Calculated properties

Within r2SCAN, Sr2Ni2As2N (C2/m) is found to have a V/N of 19 Å3/atom.

Within PBEsol, ZrTiMn4 (F-43m) is found to have a V/N of 13 Å3/atom.

Mg3La4Ge (P4/mmm) (+1.5% biaxial strain in the (110) plane) was studied in r2SCAN, where its V/N equals 31 Å3/atom.

Within PBEsol, LaAuGa6 (P4/mmm) (at 15 GPa) is found to have a V/N of 17 Å3/atom.